DFT results

Calculations on Na5CmO5 in C2/m with r²SCAN yield a net moment of 5 μB per formula unit, a magnetisation of 0.38 T and a spin polarisation at Fermi level of 100 %.

With r²SCAN, we obtain for Cu$_2$RuTa in I4/mmm a plasma frequency of 4.73 eV, a rms Fermi velocity of 5.25 ×10⁵ m/s, a resistivity times mean free path of 13.2 ×10⁻¹⁶ Ω m², a lowest plasma frequency of 3.75 eV, a highest plasma frequency of 5.15 eV and a resistivity times mean free path along best axis of 10.7 ×10⁻¹⁶ Ω m².

As measured, AlAs (F-43m) has a thermal conductivity of 84 W/(m K) (bulk, approximate value). Calculations on NiAs-type AlAs in P63/mmc (at 300 K) with r²SCAN (remark: metallic, and in good metals electrons carry most of the heat; the lattice part leaves out scattering by electrons, so may be too high) yield an electronic thermal conductivity by Wiedemann Franz at 300 K of 19 W/(m K), a lattice thermal conductivity of 4.5 W/(m K), an isotopically pure lattice thermal conductivity of 4.5 W/(m K), a lattice thermal conductivity in 100 nm grains of 3.7 W/(m K), a lattice thermal diffusivity of 2.1 mm²/s, an isochoric heat capacity of 2.13 MJ/(m³ K) and a heat capacity weighted anharmonic linewidth percent of frequency of 4.6.

Calculations on CrInF$_4$ in C2/c with r2SCAN+U yield an elastic constant (C11) of 72.9 GPa, an elastic constant (C12) of 19.4 GPa, an elastic constant (C13) of 27.4 GPa, an elastic constant (C22) of 61.6 GPa, an elastic constant (C23) of 31.0 GPa and an elastic constant (C33) of 62.0 GPa.

Calculations on a neutral Ga-on-Ca antisite in CaCoGa4 in Pmma (24-atom cell) with PBEsol yield a density of states within about 0.4 eV of the Fermi level of 0.384 states/eV per atom.

With r²SCAN, we obtain for SnGa$_3$Pt$_4$Y$_2$ in P$\bar{4}$m2 a plasma frequency of 4.31 eV, a rms Fermi velocity of 6.36 ×10⁵ m/s, a resistivity times mean free path of 17.2 ×10⁻¹⁶ Ω m², a lowest plasma frequency of 3.52 eV, a highest plasma frequency of 4.65 eV and a resistivity times mean free path along best axis of 14.3 ×10⁻¹⁶ Ω m².

With r²SCAN, we obtain for VTaLa$_2$N$_5$ in P2$_1$ a net moment of 0.00 μB per atom.

With HSE06+BSE, we obtain for LaO2 in Immm (remark: doubtful) a binding energy of the lowest direct exciton of 1.403 eV, an energy of the lowest bright exciton of 3.405 eV and a refractive index at 589 nm with excitons of 1.986.